Simulation summary

Formula & Space group & Theory & Result \\
\hline
In4TiGe3O14 & No. 166 & r²SCAN & volume of the unit cell (hexagonal axes) 704.9 Å³; number of formula units Z 3 \\
La3O4Br & No. 166 & r²SCAN & cell volume (hexagonal axes, Z = 3) 472.3 Å³ \\